| compound | space group | method | remark | result |
|---|---|---|---|---|
| CsCuSe2 | P21/c | r2SCAN | - | magnetic moment 0.00 μB/formula unit |
| AgMg$_{3}$Sc$_{2}$ | #25 | r2SCAN | - | total magnetic moment per formula unit 0.82 μB |
| H2TeO4 | P21/c | r2SCAN+rVV10 | - | total magnetic moment per formula unit 0.00 μB |
| In$_{2}$Tm | #65 | r2SCAN | 4f moments left out | total magnetic moment per formula unit 0.00 μB |
| BiC$_{2}$KO$_{6}$ | #15 | r2SCAN | - | total magnetic moment per formula unit 0.00 μB |
| C$_{4}$MgO$_{12}$V$_{2}$ | #5 | r2SCAN | another spin order may be lower | net magnetic moment 4.0 μB/formula unit |
| F$_{6}$FeHf | #71 | r2SCAN+U | - | total magnetic moment 0.00 μB/formula unit |
| magnesium thiogallate | #164 | r2SCAN+rVV10 | - | total spin moment 0.00 μB per formula unit |